{"compound": "Ag2CdSnSe2S2", "space_group": "Fmm2, No. 42", "method": "r2SCAN+rVV10", "phonon entropy Sph(50 K) [J/(mol K)]": 76.8, "phonon entropy Sph(100 K) [J/(mol K)]": 153.6, "phonon entropy Sph(200 K) [J/(mol K)]": 264.0, "phonon entropy Sph(298 K) [J/(mol K)]": 336.8, "phonon entropy Sph(600 K) [J/(mol K)]": 472.0, "phonon entropy Sph(1000 K) [J/(mol K)]": 573.6}
{"compound": "TiTaNb2Ge2", "space_group": "P4mm, No. 99", "method": "PBEsol+DMFT", "linear specific heat coefficient γ [mJ/(mol K²)]": 8.880}
{"compound": "Cu7Ag2", "space_group": "I4/mmm", "method": "r²SCAN", "convex hull distance ΔE_hull [meV per atom]": 55, "atomization energy per atom [eV per atom]": 3.61, "electronic density of states at the Fermi level N(EF) [per eV per atom]": 0.28, "γ_band [mJ/(mol K²)]": 6.03, "crystal density [g cm⁻³]": 9.54}
{"compound": "(110) Co2Ni3Al2 surface", "space_group": "C2/m, No. 12", "system": "d_slab = 9.8 Å", "method": "PBEsol+DMFT", "linear specific heat coefficient γ [mJ/(mol K²)]": 63.882}
{"compound": "ScAgZn", "space_group": "P6_3/mmc, No. 194", "method": "r²SCAN", "convex hull distance ΔE_hull [meV per atom]": 63, "atomization energy per atom [eV per atom]": 3.08, "electronic density of states at the Fermi level N(EF) [per eV per atom]": 0.52, "γ_band [mJ/(mol K²)]": 3.66, "crystal density [g cm⁻³]": 6.69}
{"compound": "tetragonal perovskite PbVO3", "method": "r2SCAN+U, quasi-harmonic to first order, at constant pressure, with the electrons' part, if any", "CP (r²SCAN+U, T = 300 K) [J/(mol K)]": 100.0}
{"compound": "KDyS2", "space_group": "R-3m", "method": "r2SCAN+rVV10", "heat capacity Cv at 50 K [J/(mol K)]": 26.8, "heat capacity Cv at 100 K [J/(mol K)]": 61.2, "heat capacity Cv at 200 K [J/(mol K)]": 86.4, "heat capacity Cv at 298 K [J/(mol K)]": 93.2, "heat capacity Cv at 600 K [J/(mol K)]": 98.0, "heat capacity Cv at 1000 K [J/(mol K)]": 99.2}
{"compound": "Sc2Ni2Zn", "space_group": "Immm", "system": "at 4 GPa", "method": "PBEsol+DMFT", "linear specific heat coefficient γ [mJ/(mol K²)]": 7.765}